r2SCAN+D3(BJ) predicts that V2MoTe6 [C2/m] (-0.75% uniaxial strain along [100]) has a first-shell Te bond distance (max.) of 2.826 Å.